Computed values

* cubic Cs₂HgPo (Fm3̄m): r2SCAN shifted to the HSE06 gap + SOC direct absorption at 589 nm 43 per μm, efficiency of an ideal solar cell 0.5 μm thick by direct absorption 23.2 %
* breathing pyrochlore LiInCr₄S₈: r2SCAN shifted to the HSE06 gap direct absorption at 589 nm 2.0 per μm, efficiency of an ideal solar cell 0.5 μm thick by direct absorption 18.2 %
* Mg3HgSe4 (P-43m): r2SCAN+rVV10 shifted to the HSE06 gap direct absorption at 589 nm 0.00 per μm, efficiency of an ideal solar cell 0.5 μm thick by direct absorption 15.1 %